Compound & Space group & Case & Functional & Remark & Highest optical phonon frequency at Γ [cm-1] \\
\hline
Ga$_{3}$InP$_{3}$Sb & R3m, No. 160 & +0.5% isotropic strain within the (0001) plane & DFT (r2SCAN) & without LO-TO splitting & 364 \\
MnCs$_{2}$Cl$_{4}$Br$_{2}$ & I4/mmm, No. 139 & - & DFT (PBEsol) & without LO-TO splitting & 337 \\